Crystal	Symmetry	Theory	Result
orthorhombic Au6Cu6Y	#71	r2SCAN meta-GGA	hull distance 0.0 meV atom⁻¹; cohesive energy per atom 3.96 eV atom⁻¹; density of states at the Fermi level 0.32 per eV per atom; γ_band 9.8 mJ/(mol K²); crystal density 13.55 g/cm³; ΔE_f with SOC -0.274 eV atom⁻¹
tetragonal Ga3Co4Hf	#139	PBEsol+DMFT	electronic specific-heat coefficient γ 18.192 mJ/(mol K²)
tetragonal AgCu6Pt	#123	r2SCAN meta-GGA	hull distance 45 meV atom⁻¹; cohesive energy per atom 4.03 eV atom⁻¹; density of states at the Fermi level 0.24 per eV per atom; γ_band 4.48 mJ/(mol K²); crystal density 11.18 g/cm³; ΔE_f with SOC -0.037 eV atom⁻¹
Ag-substituted Cu9Al4 (4 of 36 Cu sites)	-	r2SCAN meta-GGA	reaction volume change ΔV/V_0 (elements → compound) -3.42 %; formation energy (E_form) -0.196 eV/atom; energy relative to competing phases 0.018 eV/atom